Formula  Space group  System  Method  Result
Cu4SnSb  P4/mmm, No. 123  -  HISS+SOC  calculated energy gap 0.00 eV
CaAg2S2  P-3m1, No. 164  at 5 GPa  r²SCAN  me* 0.21 m0